DFT results

Compound, Space group, System, Functional, Magnetic moment [μB per atom]
YB6, Pm-3m, -, r²SCAN, 0.0
Co2Pt4AuCu, P4mm, "biaxially strained by +3% in the (110) plane, cell otherwise fixed", GGA-PBEsol, 0.6
RbEuSe2, R-3m, -, GGA-PBEsol, 1.5
MnNi6Mg, P-6m2, -, r²SCAN, 0.9